Computed values

- monoclinic AuSi$_4$As$_2$ (space group C2/m), at the lattice parameters of AuSi$_4$P$_2$: mBEEF calculated E$_g$ 0.00 eV
- monoclinic C$_{12}$H$_8$Ag$_2$FeN$_8$ (space group C2/c): HSE06 calculated E$_g$ 3.10 eV
- InGaSSe (space group R3m), -3% biaxial strain in the (0001) plane, other dimensions held: HSE06+D3(BJ) calculated E$_g$ 1.92 eV
- Gd2MgGeO6 (space group R-3): HSE06 calculated E$_g$ 6.65 eV
- triclinic Eu$_2$(HPO$_3$)$_3$ (space group P-1): r2SCAN calculated E$_g$ 0.43 eV
- orthorhombic InF$_3$ (space group Pnma): HSE06 calculated E$_g$ 6.42 eV; vs lab value: InF3 (R-3c): band gap 8.2 eV
- orthorhombic CaCuO$_2$ (space group Cmmm), at a pressure of 4 GPa: vdW-DF2 calculated E$_g$ 0.00 eV; vs lab value: CaCuO2 (P4/mmm) at ambient pressure: band gap 1.5 eV
- tetragonal Ca$_5$Au$_2$Ga (space group I4/mcm): r2SCAN calculated E$_g$ 0.00 eV